First-principles data

Formula	Space group	Case	Method	Remark	Result
GaCrMn<sub>2</sub>	P4/mmm	-	r2SCAN	-	atomic volume 14.5 Å3/atom
Al<sub>3</sub>Cu<sub>2</sub>Rh	P-3m1	-	PET-OMat-S (machine-learned potential)	-	formation energy from the elements -0.51 eV per atom
CaCdPb	P-62m	holes	r2SCAN + SOC	The undoped crystal's own electrons and holes change the coefficient by 10 μV/K or more up to 10²⁰ per cm³ at 300 K, up to 10²¹ at 600 K and up to 10²¹ at 900 K, and the second set's often at heavier doping and lower temperature too. Those values, of which some even have their sign reversed, hang on the overlap, and on giving electrons and holes the same relaxation time. r2SCAN can close a real gap. HSE06 gives these bands no gap	thermopower at 900 K for a doping level of 1e+18 cm⁻³ -59 μV/K; thermopower at 900 K for a doping level of 1e+19 cm⁻³ -59 μV/K; thermopower at 900 K for a doping level of 1e+20 cm⁻³ -60 μV/K; thermopower at 900 K for a doping level of 1e+21 cm⁻³ -27 μV/K
AlSiTe<sub>3</sub>	P-31m	-	LDA	-	lowest Γ-point phonon frequency excluding acoustic modes (imaginary reported as negative) 64.01 1/cm
BiCa<sub>2</sub>O<sub>4</sub>	Pbam	-	r2SCAN	has imaginary modes	most negative vibrational frequency of the lattice -443 1/cm
BiGeTe<sub>3</sub>	P-31m	point defect I<sub>Te</sub>, in the growth regime where the defect forms most readily	r2SCAN+rVV10 with HSE06 band edges	-	ΔH<sub>f</sub> (E<sub>F</sub> = E<sub>VBM</sub> + E<sub>g</sub>/2) 1.09 eV
YKFr<sub>2</sub>Cl<sub>6</sub>	Fm-3m	-	r2SCAN	-	lowest Γ-point phonon frequency excluding acoustic modes (imaginary reported as negative) -27.03 1/cm; mean electronic dielectric constant ε<sub>∞</sub> 2.559; directionally averaged long-wavelength refractive index 1.600; optical birefringence (extraordinary minus ordinary) 0.000
ScAsS3	Pnma	Ge on As's site	r2SCAN+rVV10 with HSE06 band edges	further charges may be stable	charge-state transition level (+/-) referenced to the VBM 0.35 eV; charge-state transition level (+/-) under the CBM 1.25 eV
Ni<sub>2</sub>RuMo	Pmm2	-	MACE-MPA-0 (machine-learned potential)	-	lowest Γ-point phonon frequency excluding acoustic modes (imaginary reported as negative) 85.30 1/cm
In<sub>2</sub>Ba<sub>3</sub>P<sub>4</sub>	C2/c	free holes	r2SCAN + SOC	-	thermopower at 600 K for a doping level of 1e+18 cm⁻³ 554 μV/K; thermopower at 600 K for a doping level of 1e+19 cm⁻³ 358 μV/K; thermopower at 600 K for a doping level of 1e+20 cm⁻³ 181 μV/K; thermopower at 600 K for a doping level of 1e+21 cm⁻³ 76 μV/K
LiSnN<sub>3</sub>H<sub>6</sub>	P2<sub>1</sub>/c	-	r2SCAN+rVV10	-	DOS effective mass m*<sub>DOS</sub> (holes) 7.8 m0; hole effective density of states (Nv) at 300 K 5.4e+20 cm⁻³; ΔE(VB1–VB2) 0.00 eV
CuIr<sub>2</sub>La<sub>2</sub>	Immm	-	r2SCAN	-	plasma frequency along the a axis 4.8 eV; plasma frequency along the b axis 3.5 eV; ω<sub>p</sub> (E ∥ c) 3.8 eV
BiIn<sub>2</sub>Au	R3m	-	SevenNet-0 (machine-learned potential)	-	formation energy from the elements -0.09 eV per atom
C17H16O2S	P-1	-	r2SCAN+rVV10 shifted to the HSE06 gap	-	static refractive index n(0) 1.82; high-frequency relative permittivity 3.32; real part of the complex refractive index at 589 nm 1.88; long-wavelength Δn 0.301; optical birefringence at 589 nm 0.368; Abbe coefficient 17
HfPd6Au	P4/mmm	-	r2SCAN	-	bulk modulus B 183 GPa
2H-MoSSe	P6<sub>3</sub>mc	-	rev-vdW-DF2	-	formation energy from the elements -0.62 eV per atom
Au3InAl	P21/m	(010) surface, 8.5 Å film	PBEsol	-	E<sub>vac</sub> − E<sub>F</sub> 4.58 eV
La3Cu2Zn7	C2/m	Ni substituting for Cu, 1 in 6	r2SCAN	-	mean density of states in a window of roughly ±0.4 eV centred on E<sub>F</sub> 0.580 states/eV per atom
ZnCdMg<sub>2</sub>S<sub>4</sub>	R3m	-	r2SCAN	-	lowest Γ-point phonon frequency excluding acoustic modes (imaginary reported as negative) 69.25 1/cm; directionally averaged lattice thermal conductivity κ<sub>L</sub> at 300 K 1.397 W m⁻¹ K⁻¹; lattice contribution to the thermal conductivity normal to the c axis at 300 K 1.520 W m⁻¹ K⁻¹; average lattice thermal conductivity of the isotopically pure crystal at 300 K 1.402 W m⁻¹ K⁻¹
TaIr5	Cmmm	(100) surface, 5.8 Å film	HSE06	doubtful: it includes the strain energy of another functional's geometry	surface formation energy 3.66 J/m²
Cu<sub>2</sub>S(102)/InSe(0001) (P-6m2)	-	-	r2SCAN+rVV10	-	interface separation energy 0.501 J/m²; closest atomic contact across the interface 2.48 Å; interface dipole barrier 0.583 eV
Rh<sub>2</sub>HfY	P4/mmm	-	r2SCAN	-	reflectance at 450 nm 34 %; reflectance at 550 nm 38 %; reflectance at 633 nm 51 %; reflectance at 650 nm 53 %
ScRu on a SiGe(100) substrate	-	-	r2SCAN	-	areal energy density of the interface -0.43 J/m²
YLiRb<sub>2</sub>Sb<sub>2</sub>	Ibam	-	r2SCAN+rVV10	-	EFG V<sub>zz</sub> (Rb) -1.39 ×10²¹ V/m²; asymmetry parameter η of the Rb EFG tensor 0.28; modulus of the rubidium nuclear quadrupole coupling e²Qq/h 4.49 MHz; Rb NQR frequency ν<sub>NQR</sub> (highest line) 2.28 MHz; EFG V<sub>zz</sub> (Li) 0.064 ×10²¹ V/m²; asymmetry parameter η of the Li EFG tensor 0.62
CuCm<sub>2</sub>(SO<sub>4</sub>)<sub>2</sub>(TeO<sub>3</sub>)<sub>2</sub>	P-1	-	r2SCAN+U	-	ΔE<sub>hull</sub> 0.0 meV/atom; crystal density 6.22 g/cm^3; total magnetization 0.00 μB per formula unit; DFT+SOC formation energy -2.001 eV per atom
Sr(SCN)2	C2/c	Sr vacancy, in equilibrium with the phases into which the crystal would decompose	r2SCAN with HSE06 band edges	further charges may be stable	energy of formation for net charge 0 with the electron chemical potential at the VBM 3.75 eV; energy of formation for net charge -1 with the electron chemical potential at the VBM 4.37 eV; energy of formation for net charge -2 with the electron chemical potential at the VBM 6.35 eV
TeSe2	P21/c	-	r2SCAN+rVV10	-	electron effective mass for density of states calculations 1.4 m0; N<sub>C</sub> (300 K) 4.1e+19 cm⁻³; splitting between the lowest and second-lowest conduction bands 0.09 eV; m<sub>h</sub>* 0.86 m0; DOS effective mass m*<sub>DOS</sub> (holes) 1.9 m0; hole effective density of states (Nv) at 300 K 6.5e+19 cm⁻³
BiGaInAg	F-43m	-	r2SCAN	-	formation energy from the elements 0.16 eV per atom
BaNi2Sn2O7	I4/mmm	at 300 K	r2SCAN+U	-	lattice thermal conductivity κ<sub>L</sub> in the a direction 7.1 W m⁻¹ K⁻¹; lattice thermal conductivity κ<sub>l</sub> in the b direction 7.1 W m⁻¹ K⁻¹; κ<sub>L</sub> along c 4.1 W m⁻¹ K⁻¹
FeOF	P6<sub>3</sub>/mmc	-	r2SCAN+U	-	calculated direct gap E<sub>g</sub>^dir 3.00 eV
MgV2O6	C2/c	(001) surface, 10.8 Å film	r2SCAN	-	surface ionization energy 8.56 eV
Zn<sub>2</sub>LaGe	P4/mmm	-	r2SCAN	-	ρλ figure of merit along the worst transport axis 14.1 ×10⁻¹⁶ Ω m²